We ran LDA on Sc2Te (P63mc) and found that its unit cell volume is 147.2 Å³ and its number of atoms in the cell is 6.

When cubic magnesium nickel oxide Mg3NiO4 (Pm-3m) is calculated with r²SCAN, the cell volume V (Z = 1) is 73.52 Å³.

We ran PBEsol on rhombohedral hafnium indium carbide Hf2In2C (R-3m) and found that its unit cell volume (hexagonal axes) is 284.9 Å³, its number of formula units Z is 3 and its volume per atom is 18.99 Å³.

When tetragonal yttrium aluminum carbide Y5Al3C4 (P4/mbm) is calculated with r²SCAN, the unit cell volume is 417.4 Å³, the number of formula units Z is 2 and the volume per atom is 17.39 Å³.

When cubic intermetallic NaSrCdBi (F-43m) is calculated with rev-vdW-DF2, the cell volume V is 490.0 Å³, the number of formula units Z is 4 and the volume per atom is 30.63 Å³.

When tetragonal Mg4Li5SiAs3 (P-42m) is calculated with r²SCAN, the cell volume is 241.7 Å³ and the number of atoms in the cell is 13.

When trigonal magnesium cadmium sulfide MgCd2S3 (P-3m1) is calculated with PET-OMat-S (machine-learned potential), the unit-cell volume (6 atoms) is 119.3 Å³.

When orthorhombic iron iridium nitride FeIrN4 (P2_12_12) is calculated with PBEsol, the unit-cell volume is 98.35 Å³ and the number of atoms in the cell is 12.

When BaCaPtO3 (C2/m) is calculated with MACE-MPA-0 (machine-learned potential), the unit cell volume is 383.4 Å³ and the number of atoms in the cell is 24.

We ran r²SCAN on CaZnF4 (I41/a) and found that its unit cell volume (24 atoms) is 303.6 Å³ and its volume per atom is 12.65 Å³.

When tetragonal intermetallic Au2AgIn2Sn (P-4m2) is calculated with r2SCAN+SOC, the unit cell volume (Z = 1) is 137.7 Å³.

We ran r²SCAN on tetragonal intermetallic FeCo2Pt5Ni2 (P4/mmm) and found that its unit cell volume (Z = 1) is 133.7 Å³.

We ran PBEsol on hexagonal intermetallic TiRuAl (P-62m) and found that its unit cell volume is 133.1 Å³ and its number of formula units Z is 3.

When hexagonal tantalum monosulfide (P-6m2) is calculated with PBEsol, the volume of the unit cell is 30.00 Å³ and the number of formula units Z is 1.

When MoSSe (P3m1) is calculated with r2SCAN+D3(BJ), the cell volume (Z = 4) is 229.6 Å³.

When triclinic TiGeSn2S4Se4 (P1) is calculated with rVV10 (remark: doubtful: it relaxed to a cell whose proportions differ from the given one's by over 8%), the volume of the unit cell (Z = 1) is 289.2 Å³.

When monoclinic Cd3C4O11 (C2) is calculated with r²SCAN, the unit cell volume (36 atoms) is 416.2 Å³.

We ran r²SCAN on cubic potassium thorium neptunium oxide K2ThNpO6 (Fm-3m) and found that its cell volume (40 atoms) is 665.2 Å³.

When monoclinic intermetallic CrGa (P2_1) is calculated with PBEsol (remark: doubtful: it relaxed to a cell whose proportions differ from the given one's by over 8%), the volume of the conventional unit cell (8 atoms) is 104.5 Å³ and the volume per atom is 13.06 Å³.

We ran r²SCAN on P2Te2O7 (C2/m) and found that its volume of the unit cell is 341.3 Å³ and its number of atoms in the cell is 22.

When SrAlLaIn (P4mm) is calculated with optB88-vdW, the conventional cell volume is 121.4 Å³ and the number of formula units Z is 1.

We ran PET-OMat-S (machine-learned potential) on MnFeNi2 (Pmmm) and found that its unit cell volume is 46.87 Å³ and its number of formula units Z is 1.

When rhombohedral Sn4SeSO6 (R3m) is calculated with PBEsol, the unit cell volume (hexagonal axes) is 601.9 Å³ and the number of formula units Z is 3.

When trigonal rubidium indium scandium sulfide Rb2InScS4 (P-3m1) is calculated with vdW-DF-cx, the unit cell volume (8 atoms) is 195.3 Å³.

When monoclinic lithium indium double tungstate (C2/c) is calculated with PBEsol, the cell volume (Z = 4) is 554.1 Å³ and the volume per atom is 11.54 Å³.

When Ru2Si (Pnma) is calculated with PBEsol, the unit cell volume is 154.3 Å³, the number of atoms in the cell is 12 and the volume per atom is 12.86 Å³.

When cubic tin ruthenium germanide SnRuGe (F-43m) is calculated with PET-OMat-S (machine-learned potential), the volume of the unit cell (12 atoms) is 237.8 Å³.

When monoclinic ordered RbNaCuSb0.5P0.5 (Pm) is calculated with HSE06, the conventional cell volume is 217.0 Å³ and the number of atoms in the cell is 8.

When tetragonal barium calcium titanium oxide BaCaTiO4 (I4mm) is calculated with PBEsol, the volume of the unit cell (Z = 2) is 193.8 Å³.

When monoclinic iron orthotantalate (C2/m) is calculated with r²SCAN, the volume of the unit cell (Z = 4) is 306.5 Å³.

When Th2Mo2C3 (C2/m) is calculated with r²SCAN, the volume of the conventional unit cell is 223.7 Å³ and the number of formula units Z is 2.

We ran r²SCAN on tetragonal hafnium zirconium copper germanide HfZrCu2Ge4 (P4mm) and found that its volume of the conventional unit cell is 130.6 Å³ and its number of formula units Z is 1.